| Compound | Space group | Method | Remark | Result |
|---|---|---|---|---|
| L10 FeNi | P4/mmm | DFT (PBEsol) | - | total magnetic moment 3.15 μB per formula unit |
| InEr4Sb5 | R-3m | r2SCAN meta-GGA | 4f moments left out | total magnetic moment 0.00 μB/formula unit |
| ReTiSSe3 | P3m1 | LDA (VWN) | - | magnetic moment per formula unit 0.00 μB |
| RuCsO4 | Pnma | r2SCAN meta-GGA | - | net moment 0.00 μB/formula unit |